Simulation summary

## Sr4Co5Pd3Sn2Ge6 in Fmm2
HSE06 results
remark: doubtful: it includes the strain energy of another functional's geometry
enthalpy of formation: -0.49 eV atom⁻¹

## Hf6PbAs2 in P3
r2SCAN results
enthalpy of formation: -0.55 eV atom⁻¹